First-principles data

PBE gives perovskite cerium(III) vanadium(III) oxide [Pnma] a cell volume of 239.8 Å³ and a number of formula units Z of 4.

MACE-MPA-0 (machine-learned potential) predicts that scheelite-type potassium tetraoxotechnetate(VII) has a cell volume (Z = 4) of 451.4 Å³.

r2SCAN predicts that InGaS2 [Pmn21] has a cell volume of 184.7 Å³, a number of formula units Z of 2 and a volume per atom of 23.09 Å³.

r2SCAN predicts that Au₂PtSb₂Sn₂ [C2/m] has a cell volume of 326.5 Å³, a number of formula units Z of 2 and a volume per atom of 23.32 Å³.

PBE gives Rh₃Ru₂V₃ [Pbam] a cell volume (Z = 2) of 220.8 Å³.

r²SCAN+U predicts that LiCr(TeO3)2 [P21] has a cell volume (20 atoms) of 271.0 Å³ and a volume per atom of 13.55 Å³.

r2SCAN gives ThCr2Si2-type Co₂LaSi₂ a cell volume of 162.3 Å³ and a number of formula units Z of 2.

vdW-DF3-opt2 gives AlPt₂ [Fm3̄m] a cell volume (12 atoms) of 193.6 Å³.

BLYP gives orthorhombic perovskite strontium hafnium oxide [Pnma] a cell volume of 286.4 Å³ and a number of atoms in the cell of 20.

r2SCAN gives Cu₂Na [P6/mmm] a cell volume of 44.80 Å³ and a number of atoms in the cell of 3.

r2SCAN predicts that Ge₂MoSi₄W₂ [Fmm2] has a cell volume (36 atoms) of 502.6 Å³.

LAK gives BBa₂IN₂ [R3̄m] a cell volume (hexagonal axes) of 502.7 Å³ and a number of formula units Z of 3.

PET-OMat-S (machine-learned potential) predicts that ordered SrRhGe₀.₅Si₀.₅ [P4mm] has a cell volume of 149.6 Å³, a number of atoms in the cell of 6 and a volume per atom of 24.94 Å³.

MACE-MPA-0 (machine-learned potential) predicts that ordered Mg₁.₅Zn₀.₅SiO₄ [Cm] has a cell volume of 254.4 Å³ and a number of atoms in the cell of 28.

r2SCAN gives As₂Mg₂RhRu [Ibam] a cell volume of 406.1 Å³ and a number of atoms in the cell of 24.

PBE gives ordered Hg₀.₂₅Zn₀.₇₅Te [P3m1] a cell volume of 245.5 Å³ and a number of atoms in the cell of 8.